Compound	Space group	System	Theory	Remark	Result
Hf2CSb	R-3m	-	DFT (r2SCAN)	-	imaginary part of the interband dielectric function at 3 eV 9.9; imaginary part of the interband dielectric function at 5 eV 12
Sr3InO	Pm-3m	-	DFT (PBEsol)	without LO-TO splitting	ω_max(Γ) 220 cm-1
LaCu2Sn	Pmmn	-	DFT (r2SCAN)	-	formation energy from the elements -0.4 eV atom⁻¹
GeAs4Te7	P-3m1	holes	r2SCAN with spin–orbit coupling	The undoped crystal's own electrons and holes change the coefficient by 10 μV/K or more up to 10¹⁸ per cm³ at 300 K, up to 10¹⁹ at 600 K and up to 10²⁰ at 900 K, and the second set's often at heavier doping and lower temperature too. Those values, of which some even have their sign reversed, hang on the gap, and on giving electrons and holes the same relaxation time. r2SCAN usually makes a gap too narrow	Seebeck coefficient (1e+18 cm⁻³ doping, 300 K) 323 uV/K; Seebeck coefficient (1e+19 cm⁻³ doping, 300 K) 250 uV/K; Seebeck coefficient (1e+20 cm⁻³ doping, 300 K) 104 uV/K
Ba4AsOTe	Cmcm	-	r2SCAN+rVV10	-	average net Bader charge per Ba atom 1.25 e; average net Bader charge per As atom -1.97 e; average net Bader charge per O atom -1.48 e; average net Bader charge per Te atom -1.55 e
Sr3Rh2O7	I4/mmm	-	r2SCAN+DMFT at 600 K	-	magnetic-ion share of the DMFT DOS at the gap edge where that share is smaller (0 if gapless or if a wide band sets the gap) 0.00 %
2H-WSe2	-	-	DD-r2SCANH with spin-orbit coupling	-	DD-r²SCANH direct–fundamental gap difference Eg,dir − Eg 0.29 eV
MgAl2TiO6	R3	Si-on-Al substitution, position 3a, x/a = 0, y/b = 0, z/c = 0.21	DD-RSH-CAM	further charges may be stable	(+/0) defect level above the top of the valence band 5.07 eV
La3ScO	Pm-3m	-	DFT (LDA)	-	computed Eg 0.0 eV
ZrSn2S3Se3	P3m1	-	EV93	-	effective mass of electrons 0.54 mₑ
ordered ZnSnAs0.5P1.5	C2	Nd-on-Zn substitution, at the allowed chemical potentials that minimize its formation energy	r2SCAN with HSE06 band edges	-	charge-state +1 formation energy (EF at the VB maximum) 1.66 eV; charge-state 0 formation energy (EF at the VB maximum) 3.04 eV; charge-state -1 formation energy (EF at the VB maximum) 4.74 eV
huanghoite-(Ce) (BaCe(CO3)2F)	-	-	r2SCAN+U	-	barium 5p occupation number per atom 6.0; barium 5p band centre (filled states only, valence band top at zero) -12.70 eV; cerium 5d occupation number per atom 1.1; cerium 5d band centre (filled states only, valence band top at zero) -5.77 eV; cerium 4f occupation number per atom 1.2; cerium 4f band centre (filled states only, valence band top at zero) -0.26 eV
ordered LaNi2Sb0.5P1.5	P-4m2	-	DFT (r2SCAN)	-	ρλ along the worst axis 38.0 ×10⁻¹⁶ Ω m²
MgO	Fm-3m	Al on Mg's site next to B on Mg's site	hybrid DFT (HSE06)	Al_Mg–B_Mg(-3) can rearrange into a lower defect; Al_Mg–B_Mg(-3) has rearranged away from the named sites; the host may rearrange around Al_Mg–B_Mg(-3); some electrons of Al_Mg–B_Mg(-3) may be the host's own; Al_Mg–B_Mg can rearrange into a lower defect; shallow levels aren't counted	minimum stable charge -3 e
ordered Mg0.25Cd0.75S0.75Se0.25	Cm	-	DFT (r2SCAN)	-	calculated density 4.361 g/cm^3; nearest-neighbor distance averaged over all atoms 2.519 Å; unit-cell parameter a 15.37 Å; length of lattice vector b 4.173 Å; length of lattice vector c 7.211 Å; lattice parameter β (conventional cell) 117.9 degrees
InSbS4	P2/m	-0.5% uniaxial deformation along [010]	r2SCAN0	-	computed Eg 2.1 eV
Tl2PbThS4	P2/m	-	r2SCAN+rVV10	-	E_above_hull 24 meV per atom; energy of cohesion 4.50 eV atom⁻¹; calculated density 7.19 g/cm^3; E_form (SOC) -1.117 eV atom⁻¹
Rb3Al2(PO4)3	Cmc21	-	DFT (r2SCAN)	without LO-TO splitting	ω_max(Γ) 1208 cm-1
LiRu2Ga3	Cmmm	-	DFT (r2SCAN)	-	formation energy from the elements -0.4 eV atom⁻¹
YSc2Cu	Cmcm	-	DFT (r2SCAN)	-	mean Bader basin volume V_Bader of Y 21.2 Å³; mean Bader basin volume V_Bader of Sc 18.4 Å³; mean Bader basin volume V_Bader of Cu 34.6 Å³
RbNaPtF6	P312	neutral missing F atom, vs. pure elements, 27 atoms/cell	MS-B86bl	doubtful: it includes the strain energy of another functional's geometry	E_form 3.3 eV
Cu2HgSiTe3Se	Cm	-	HSE06 with spin–orbit coupling	-	relaxation-time-normalized electrical conductivity of the undoped crystal at 300 K 9.6e-06 ×10¹⁸ per Ω m s; relaxation-time-normalized electrical conductivity of the undoped crystal at 600 K 0.0085 ×10¹⁸ per Ω m s; relaxation-time-normalized electrical conductivity of the undoped crystal at 900 K 0.11 ×10¹⁸ per Ω m s
RbLaIn2Cl6	R3	-	r2SCAN+rVV10 shifted to the HSE06 gap	-	direct absorption onset at α = 1 μm⁻¹ 4.39 eV; computed offset of the absorption onset above the band gap 0.16 eV; direct absorption onset at α = 10 μm⁻¹ 4.61 eV; direct-transition absorption coefficient α(589 nm) 0.00 per μm; η_max of an ideal 0.5 μm thick solar cell (direct transitions only) 0.0 %
BaZnSi	Pmmm	-	DFT (r2SCAN)	-	R(450 nm) 40 %; R(550 nm) 34 %; R(633 nm) 36 %; R(650 nm) 37 %
FeIr2	Immm	-	DFT (r2SCAN)	-	bulk modulus B 279 GPa
Rb4CuPu3O12	P1	-	r2SCAN+U	-	average net Bader charge per Rb atom 0.86 e; average net Bader charge per Cu atom 0.79 e; average net Bader charge per Pu atom 2.70 e; average net Bader charge per O atom -1.03 e
Bi(HSeO3)(SeO3)	Cmc21	-	r2SCAN+rVV10	-	minimum H–O interatomic distance 0.97 Å; minimum Se–O interatomic distance 1.68 Å; minimum Bi–O interatomic distance 2.18 Å
Al0.9375Ga0.0625As0.25P0.75/Ga0.4375Al0.5625P heterojunction, strained to GaP (001)	-	-	HSE06 with spin–orbit coupling	-	conduction band offset of Ga0.4375Al0.5625P with respect to Al0.9375Ga0.0625As0.25P0.75 0.230 eV; valence band offset of Al0.9375Ga0.0625As0.25P0.75 with respect to Ga0.4375Al0.5625P 0.003 eV; computed band gap Eg of Al0.9375Ga0.0625As0.25P0.75 1.978 eV; computed band gap Eg of Ga0.4375Al0.5625P 2.211 eV
ordered BeHg0.5Zn0.5S2	P3m1	-	DFT (PBEsol)	doubtful	static dielectric constant 11
SnS2	R-3m	Sn-on-S antisite, 6c lattice site at (0, 0, 0.36) in reduced coordinates	r2SCAN+rVV10 with HSE06 band edges	further charges may be stable	(4+/0) defect level above the top of the valence band 1.89 eV; (4+/0) defect level below the bottom of the conduction band 0.37 eV; (0/2-) defect level above the top of the valence band 2.17 eV; (0/2-) defect level below the bottom of the conduction band 0.09 eV
Mg2Pd2Ga3	C2/m	-	DFT (r2SCAN)	-	absorption cross section per unit volume of a small sphere in water from 400 to 700 nm 17 μm²/μm³; absorption cross section per unit volume of a small sphere in water from 700 to 1350 nm 4.4 μm²/μm³
Ruddlesden-Popper Sr2HfO4	I4/mmm	-	hybrid DFT (HSE06)	-	high-frequency relative permittivity 3.62; refractive index n 1.90; optical birefringence 0.019; sub-bandgap reflectance 0.097; electronic polarisability 11.9 Å³ per formula unit